Computed values

Q: What does LDA give for Zn8SSe7 (P3m1)?
A: The unit-cell volume is 342.9 Å³, the number of formula units Z is 1 and the volume per atom is 21.43 Å³.

Task: estimate the r2SCAN0 result for AlB2-type holmium diboride.
Answer: unit-cell volume (3 atoms) 35.37 Å³ and volume per atom 11.79 Å³

Q: What does PET-OMat-S (machine-learned potential) give for MgScZr (P4/nmm)?
A: The unit-cell volume is 140.0 Å³, the number of formula units Z is 2 and the volume per atom is 23.34 Å³.

Task: estimate the AM05 result for TaOs2In (Fm-3m).
Answer: unit-cell volume (Z = 4) 253.9 Å³